Crystal; Space group; Theory; Remark; Result
AuSn2Sr6; P2_1/c, monoclinic; r2SCAN; -; "energy above hull 106 meV/atom; cohesive energy 2.89 eV/atom; density 4.35 g/cm³; formation energy with spin-orbit coupling -0.593 eV/atom"
Mo2O8PmRb; P-3m1, trigonal; r2SCAN; 4f levels left out; "energy above hull 47 meV/atom; density 3.69 g/cm³"